First-principles data

AgCuCdSnTe4 (I-4); PBEsol; lowest optical phonon at the zone centre (negative if imaginary): 33.36 cm⁻¹
Zn2Pt2La (P4/mmm); HSE06; lowest optical phonon at the zone centre (negative if imaginary): 77.66 cm⁻¹
Sn2Pb2S3Te (Amm2); r2SCAN+rVV10; lowest optical phonon at the zone centre (negative if imaginary): -42.38 cm⁻¹
AuRb2Br (R3m); PET-OMat-S (machine-learned potential); lowest optical phonon at the zone centre (negative if imaginary): 40.53 cm⁻¹